Simulation summary

Ga6Sc5Y (space group Immm, No. 71) by r²SCAN -> Y 4d partial density of states at the Fermi level per eV per Y atom 0.50, Sc 3d partial density of states at the Fermi level per eV per Sc atom 0.61, Ga 4s partial density of states at the Fermi level per eV per Ga atom 0.049, Ga 4p partial density of states at the Fermi level per eV per Ga atom 0.16
Ni3CoGe4 (space group Pm, No. 6) by r²SCAN -> Co 3d partial density of states at the Fermi level per eV per Co atom 0.65, Ni 3d partial density of states at the Fermi level per eV per Ni atom 0.31, Ge 4s partial density of states at the Fermi level per eV per Ge atom 0.043, Ge 4p partial density of states at the Fermi level per eV per Ge atom 0.15
ZnCu6RhSr2 (space group C2/m, No. 12) by r²SCAN -> Sr 4d partial density of states at the Fermi level per eV per Sr atom 0.33, Rh 4d partial density of states at the Fermi level per eV per Rh atom 0.62, Cu 3d partial density of states at the Fermi level per eV per Cu atom 0.091, Zn 3d partial density of states at the Fermi level per eV per Zn atom 0.007
EuIr2Si2 (space group I4/mmm) by r²SCAN -> Eu 5d partial density of states at the Fermi level per eV per Eu atom 0.44, Eu 4f partial density of states at the Fermi level per eV per Eu atom 1.16, Ir 5d partial density of states at the Fermi level per eV per Ir atom 0.23, Si 3p partial density of states at the Fermi level per eV per Si atom 0.15
Ni5Fe2Zr2 (space group C2/m, No. 12) by r²SCAN -> Zr 4d partial density of states at the Fermi level per eV per Zr atom 0.63, Fe 3d partial density of states at the Fermi level per eV per Fe atom 0.53, Ni 3d partial density of states at the Fermi level per eV per Ni atom 0.37
In2PtBa6 (space group P2_1/c, No. 14) by r²SCAN -> Ba 5d partial density of states at the Fermi level per eV per Ba atom 0.42, Pt 5d partial density of states at the Fermi level per eV per Pt atom 0.043, In 5s partial density of states at the Fermi level per eV per In atom 0.019, In 5p partial density of states at the Fermi level per eV per In atom 0.95
La2YAg2Al7 (space group R-3m) by r²SCAN -> La 5d partial density of states at the Fermi level per eV per La atom 0.64, La 4f partial density of states at the Fermi level per eV per La atom 0.055, Y 4d partial density of states at the Fermi level per eV per Y atom 0.59, Ag 4d partial density of states at the Fermi level per eV per Ag atom 0.034, Al 3p partial density of states at the Fermi level per eV per Al atom 0.21
Ga2CuPdBa (space group P4/nmm, No. 129) by r²SCAN -> Ba 5d partial density of states at the Fermi level per eV per Ba atom 0.45, Pd 4d partial density of states at the Fermi level per eV per Pd atom 0.28, Cu 3d partial density of states at the Fermi level per eV per Cu atom 0.10, Ga 4s partial density of states at the Fermi level per eV per Ga atom 0.054, Ga 4p partial density of states at the Fermi level per eV per Ga atom 0.58